Simulation summary

Y3ScAl8 (P3m1)
functional: r²SCAN
field gradient Vzz (Sc): -0.30 ×10²¹ V/m²
field gradient's asymmetry (Sc): 0.00
quadrupole coupling size (Sc): 1.58 MHz
highest NQR line (Sc): 0.339 MHz